A F-for-O substitution in aragonite-type strontium carbonate (site 4c at 0.1 0.25 0.59) was studied in DD-RSH-CAM (remark: further charges may be stable), where its transition level above valence band (+1/-1) equals 5.45 eV and its transition level below conduction band (+1/-1) equals 3.97 eV.